{"compound": "LiZnSb", "space_group": "F-43m", "system": "temperature: 300", "method": "Boltzmann equation in r2SCAN", "average lattice thermal conductivity at 300 K (r2SCAN) [W m-1 K-1]": 4.56}